First-principles data

* Mg$_{3}$Cu$_{3}$P$_{4}$ in No. 215: r2SCAN+rVV10 (remark: doubtful: it includes the strain energy of another functional's geometry) formation energy -0.25 eV per atom